With PET-OMAD-S (machine-learned potential), we obtain for rhombohedral Hf₂VMo₂ (R3̄m) (uniaxially strained by +2.4% along [112̄0]) a mean atomic volume of 16.9 Å3/atom.
Calculations on monoclinic BaAuScS₃ (P2₁/m) with HSE06 yield a theoretical minimum vertical gap between the valence and conduction bands of 0.82 eV, a theoretical band gap with SOC of 0.77 eV and a theoretical Eg^dir (with SOC) of 0.77 eV.
Calculations on the V(Er) defect in hexagonal PrErH₂Cl₄ (P6̄m2) with r2SCAN+rVV10 with HSE06 band edges (remark: further charges may be stable; 4f levels left out) yield a (1+/1-) level relative to the valence band maximum of 2.33 eV and a (1+/1-) level's depth below the conduction band minimum of 2.67 eV.
Calculations on monoclinic ZrV(PO₄)₂ (C2/m) with r2SCAN+U yield a total magnetic moment per atom of 0.00 μ_B/atom.
With r2SCAN+rVV10, we obtain for monoclinic C₄H₄O₂N₂ (P2₁/c) a CBM effective mass of 2.40 m_0.
Calculations on Cu2MgSnTe4 (I-42m) with r2SCAN with spin–orbit coupling (remark: The undoped crystal's own electrons and holes change the coefficient by 10 μV/K or more up to 10¹⁹ per cm³ at 600 K and up to 10²⁰ at 900 K, and the second set's often at heavier doping and lower temperature too. Those values, of which some even have their sign reversed, hang on the gap, and on giving electrons and holes the same relaxation time. r2SCAN usually makes a gap too narrow. HSE06 gives these bands a gap of 0.75 eV) yield an undoped electrical conductivity over relaxation time at room temperature of 0.0099 ×10¹⁸ per Ω m s, an undoped electrical conductivity over relaxation time at 600 K of 0.35 ×10¹⁸ per Ω m s and an undoped electrical conductivity over relaxation time at 900 K of 1.5 ×10¹⁸ per Ω m s.
With r2SCAN+rVV10 shifted to the HSE06 gap, we obtain for triclinic C₁₀H₉NO₆Zn (P1̄) a lowest photon energy with direct absorption coefficient α_dir ≥ 1 μm⁻¹ of 4.67 eV, a theoretical absorption onset relative to the band gap of 0.06 eV, a lowest photon energy with direct absorption coefficient α_dir ≥ 10 μm⁻¹ of 4.91 eV, an optical absorption coefficient for vertical transitions at a wavelength of 589 nm of 0.00 per μm and a photovoltaic efficiency limit of a 0.5 μm film from direct optical transitions of 0.0 %.
With HSE06, we obtain for the neutral V(Tl) defect in monoclinic Tl₂Cu₂HfSe₄ (C2/m) (27 atoms per supercell) (remark: doubtful: the run may have ended in a false, metastable or unconverged electronic or spin state) a theoretical widest band gap in the vicinity of the Fermi level of 0.831 eV and a theoretical HOMO-LUMO gap of 0.000 eV.